Calculations on p-type carriers in In2O3 (space group No. 62) with r2SCAN+SOC (remark: The undoped crystal's own electrons and holes change the coefficient by 10 μV/K or more up to 10¹⁸ per cm³ at 600 K and up to 10¹⁹ at 900 K, and the second set's often at heavier doping and lower temperature too. Those values, of which some even have their sign reversed, hang on the gap, and on giving electrons and holes the same relaxation time. r2SCAN usually makes a gap too narrow. HSE06 gives these bands a gap of 1.68 eV) yield a Seebeck coefficient at 900 K (doping 1e+18 per cm³) of -393 μV/K, a Seebeck coefficient at 900 K (doping 1e+19 per cm³) of 510 μV/K, a Seebeck coefficient at 900 K (doping 1e+20 per cm³) of 479 μV/K and a Seebeck coefficient at 900 K (doping 1e+21 per cm³) of 285 μV/K.
Calculations on Mg8AuAl2 (space group No. 71) with DFT-r2SCAN yield a shear modulus of 22.1 GPa, a Young's modulus of 57.8 GPa, a Poisson ratio of 0.31, a density of 3.27 g/cm³, a hydrostatic bulk modulus of 49.7 GPa and a universal anisotropy index of 1.5.
With DFT-r2SCAN, we obtain for Ti4AuGaC2 (space group P-6m2) a log moment slope with log volume of 3.31 and a hydrostatic bulk modulus of 159 GPa.
Calculations on ZnAlMoO4 (space group No. 63) with r2SCAN+U yield a nearest neighbours (Al–O) of 1.73 Å, a nearest neighbours (Zn–O) of 1.89 Å and a nearest neighbours (Mo–O) of 2.11 Å.